At the Boltzmann equation in PET-MAD, on a structure that the potential relaxed and DFT didn't level, AgCd2InSe4 [I-42m] (temperature: 300) shows a relative coherence contribution to the lattice thermal conductivity at 300 K (BTE, machine-learned potential) of 9.60 %, a four-phonon scattering rate normalized to the total rate for heat-carrying phonons at 300 K (BTE with MLP force constants) of 39.3 %, a MLIP-BTE mean free path Λ_50 at 50% thermal conductivity accumulation at 300 K of 24.9 nm, a 300 K lattice thermal conductivity (LTC) along a from the Peierls–Boltzmann equation using a machine-learned potential of 1.18 W/(m K), a bb component of the lattice thermal conductivity tensor at 300 K (BTE with MLIP force constants) of 1.18 W/(m K) and a lattice thermal conductivity along [001] at 300 K obtained by solving the BTE with MLIP force constants of 1.19 W/(m K).

According to Boltzmann equation in PET-MAD, on a structure that the potential relaxed and DFT didn't, LiTaO2 [P63/mmc] (temperature: 300) has a relative coherence contribution to the lattice thermal conductivity at 300 K (BTE, machine-learned potential) of 0.52 %, a four-phonon scattering rate normalized to the total rate for heat-carrying phonons at 300 K (BTE with MLP force constants) of 12.2 %, a MLIP-BTE mean free path Λ_50 at 50% thermal conductivity accumulation at 300 K of 34.5 nm, a 300 K lattice thermal conductivity (LTC) along a from the Peierls–Boltzmann equation using a machine-learned potential of 29.30 W/(m K), a bb component of the lattice thermal conductivity tensor at 300 K (BTE with MLIP force constants) of 29.30 W/(m K) and a lattice thermal conductivity along [001] at 300 K obtained by solving the BTE with MLIP force constants of 7.68 W/(m K).

At the Boltzmann equation in PET-MAD, on a structure that the potential relaxed and DFT didn't level, CdSe [P63mc] (temperature: 300) shows a relative coherence contribution to the lattice thermal conductivity at 300 K (BTE, machine-learned potential) of 1.00 %, a four-phonon scattering rate normalized to the total rate for heat-carrying phonons at 300 K (BTE with MLP force constants) of 42.0 %, a MLIP-BTE mean free path Λ_50 at 50% thermal conductivity accumulation at 300 K of 147.5 nm, a 300 K lattice thermal conductivity (LTC) along a from the Peierls–Boltzmann equation using a machine-learned potential of 6.62 W/(m K), a bb component of the lattice thermal conductivity tensor at 300 K (BTE with MLIP force constants) of 6.62 W/(m K) and a lattice thermal conductivity along [001] at 300 K obtained by solving the BTE with MLIP force constants of 7.62 W/(m K). Measurements on CdSe (hexagonal, P63mc) find a thermal conductivity of 6.9 W/(m K) (single crystal, along c). Measurements on CdSe (hexagonal, point group 6mm, P63mc) find a thermal conductivity of 6.2 W/(m K) (single crystal, in the basal plane, 293 K).